Simulation summary

Crystal, Space group, System, Functional, Result
Ba2AuS3, Immm, -, r2SCAN+rVV10, wavelength (dip in reflectance) 550 nm; reflectance (dip in reflectance) 17 %
InSiS3, P-31m, "(10-13) surface, ending in S over S, half a plane of Si, S, In, S and S, from the bulk band edges", r2SCAN+rVV10, surface ionization energy 6.33 eV